DFT results

Calculations on D022 HfAl3 (I4/mmm) with r²SCAN yield a product of λ and the phonons' mean square energy in r2SCAN of 173 meV², a logarithmic mean energy of the phonons that couple in r2SCAN of 23.8 meV and a depairing current density without defects of 0.00 MA/cm².